Simulation summary

Task: estimate the hybrid DFT (HSE06) result for Rb2K3CuAs2 (space group P63/mmc, hexagonal).
Answer: computed energy gap 0.81 eV

In experiments on unstrained SnSe (Pnma), the band gap is 0.9 eV (indirect).
Q: What does HSE06@PBE give for β-tin selenide (space group Cmcm, orthorhombic) (-1% strain applied along the [001] axis)?
A: The computed energy gap is 0.44 eV.

Q: What does hybrid DFT (HSE06) give for BaCaB2O5 (space group P21/c, monoclinic)?
A: The computed energy gap is 6.27 eV.

Task: estimate the hybrid DFT (HSE06) result for Ba3Sr9Al4O16F4 (space group P422).
Answer: computed energy gap 6.06 eV

Task: estimate the DFT (r2SCAN) result for NaSbF6 (space group Fm-3m).
Answer: computed energy gap 6.26 eV

Task: estimate the DFT (r2SCAN) result for RbTaF6 (rubidium hexafluorotantalate) (space group Fm-3m, cubic).
Answer: computed energy gap 7.28 eV

Task: estimate the DD-r2SCANH with spin-orbit coupling result for Sc2O2Se (space group P63/mmc, hexagonal).
Answer: computed energy gap 2.34 eV

Task: estimate the r2SCAN+D3(BJ) result for Sb2Se2Te (space group R-3m).
Answer: computed energy gap 0.50 eV

Q: What does DFT (PBEsol) give for GeRu2O6 (space group P-31m, trigonal) (using the PbRu2O6 cell parameters)?
A: The computed energy gap is 0.00 eV.

Task: estimate the hybrid DFT (HSE06) result for YRh2Sn(10-10) surface (space group P63/mmc, hexagonal) (3.8 Å thick).
Answer: computed energy gap 0.00 eV

Experiment gives bulk YFeO3 (Pnma) a band gap of 2.58 eV.
Q: What does DFT (r2SCAN) give for orthorhombic yttrium orthoferrite(100) surface (space group Pnma, orthorhombic) (5.5 Å thick)?
A: The computed energy gap is 0.00 eV.

Q: What does hybrid DFT (HSE06) give for RuPt (space group Pmma, orthorhombic)?
A: The computed energy gap is 0.00 eV.